formula; symmetry; system; method; result
LaMg3(111) covered by Ag(111); -; -; r2SCAN+rVV10; "work of separation 1.99 J/m²; shortest distance across 2.56 Å; contact potential 0.723 eV"
MnTeS; No. 156; -; r2SCAN+rVV10; "layer thickness between outermost nuclei 2.92 Å; layer strain when freed -2.0 %; layer spacing in the crystal 5.77 Å; shortest contact between layers 3.60 Å"
C8H24Cl4N2Pd; No. 136; -; r2SCAN+rVV10; "mean Bader basin volume (N) 7.3 Å³; mean Bader basin volume (H) 5.9 Å³; mean Bader basin volume (Pd) 21.4 Å³; mean Bader basin volume (C) 9.3 Å³; mean Bader basin volume (Cl) 31.1 Å³"
Mg2ZnIn; P4/mmm; -; r2SCAN meta-GGA; "plasma frequency 8.97 eV; rms Fermi velocity 13.4 ×10⁵ m/s; resistivity times mean free path 8.49 ×10⁻¹⁶ Ω m²; lowest plasma frequency 8.93 eV; highest plasma frequency 8.99 eV; resistivity times mean free path along best axis 8.45 ×10⁻¹⁶ Ω m²"
Cs2HfO3; No. 64; -; r2SCAN+rVV10; "shear modulus 13 GPa; Young's modulus 33 GPa"
YNb4S8; No. 194; -; r2SCAN meta-GGA; "magnetisation 0.021 T; spin polarisation at Fermi level -22 %"
Co3Pt2; No. 43; -; r2SCAN meta-GGA; "log moment slope with log volume 0.36; hydrostatic bulk modulus 217 GPa"
AgAu; P4/nmm; 4 + 4 superlattice; EAM (force field); volume 17 Å³ per atom